Computed values

Measurements on GeO2 (P42/mnm) find a bulk modulus of 250 GPa (rutile type). tetragonal GeO2 was studied in r²SCAN, Reuss's bound at 300 K, where its B_R (300 K, r2SCAN) equals 231.3 GPa.
rhombohedral GePb6C6Sn [R3m] was studied in LAK, where its calculated bandgap energy equals 0.00 eV.
Within r²SCAN+rVV10, Ba2Au2P [C2/m] is found to have a Drude plasma frequency of 2.00 eV, a root-mean-square Fermi velocity of 2.98 ×10⁵ m/s, a product of resistivity and mean free path of 41.7 ×10⁻¹⁶ Ω m², a smallest intraband plasma frequency of 1.19 eV, a largest principal plasma frequency of 2.52 eV and a ρ × λ (best axis) of 28.1 ×10⁻¹⁶ Ω m².
Experiment gives LaRe2Si2 (Imma) a density of 10.42 g/cm³ (single crystal, X-ray density, X-ray diffraction). LaRe2Si2 [Imma] was studied in r²SCAN, where its shear elastic modulus equals 103 GPa, its Young's modulus equals 252 GPa, its Poisson's ratio equals 0.22, its crystallographic density D_x equals 10.2 g/cm^3, its bulk modulus of elasticity equals 148 GPa and its elastic anisotropy index Aᵁ equals 0.13.
Within r²SCAN+U, BaMn(PO4)F2 [P21/c] is found to have a F a-axis RMS displacement at 298 K of 0.117 Å, a F rms displacement from equilibrium along b, ⟨u_b²⟩^(1/2), at 298 K of 0.106 Å and a u_rms,∥c(F, 298 K) of 0.114 Å.
tetragonal AlZr6Mg [P4/mmm] was studied in HSE, where its lowest optical phonon frequency at Γ (imaginary shown as negative) equals 117.8 cm⁻¹.
Within r²SCAN, monoclinic La2C3N6 [C2/m] is found to have a C11 of 123 GPa, a C12 of 50.1 GPa, a C13 of 65.8 GPa, a C22 of 112 GPa, a C23 of 67.8 GPa and a C33 of 283 GPa.
trigonal Ba3Se2S [P-3m1] was studied in r²SCAN+rVV10, where its one-dimensional rms displacement of Ba atoms at 298 K equals 0.099 Å, its one-dimensional rms displacement of Se atoms at 298 K equals 0.103 Å and its one-dimensional rms displacement of S atoms at 298 K equals 0.105 Å.
tetragonal V2N [P4_2/mnm] was studied in SCAN, where its V/N equals 10.5 Å³/atom.
Within r²SCAN+U, orthorhombic VB4O7 [Cmcm] (temp. 600 K) is found to have a lattice thermal conductivity κ_L in the a direction of 12 W m⁻¹ K⁻¹, a κ_L along b of 12 W m⁻¹ K⁻¹ and a κ_ph ∥ c of 14 W m⁻¹ K⁻¹.
Mg2NiO4 [Imma] was studied in BEEF-vdW, where its enthalpy of formation equals -1.89 eV/atom.
Within EAM (force field), rhombohedral MoW4Ta2 [R-3m] (uniaxial [0001] strain of +0.8%) is found to have a total energy per atom referenced to zero strain of 1.034 meV/atom and a uniaxial stress σ (positive in tension) of 2.510 GPa.
InGa5P2As4 [Pm] (+2.4% biaxial strain in the (001) plane, other dimensions held) was studied in HSE, where its m_e* equals 0.06 m0.
rhombohedral Pb2As2STe4 [R3m] was studied in r²SCAN+rVV10, where its lowest optical phonon frequency at Γ (imaginary shown as negative) equals 19.32 cm⁻¹.
Within r²SCAN, trigonal TaBiSrO6 [P-31c] is found to have a m_e* of 0.68 m0.
a-SiScTiOx (Si:Sc:Ti = 79:11:10) was studied in r²SCAN (remark: a learned potential made the glass), where its energy of formation equals -3.004 eV/atom.